Computed values

manganese palladium arsenide (Mn2Pd8As) (P4/mmm, No. 123)
functional: DFT (r2SCAN)
abs(CQ) for As: 16.5 MHz
As NQR frequency ν_NQR (highest line): 8.26 MHz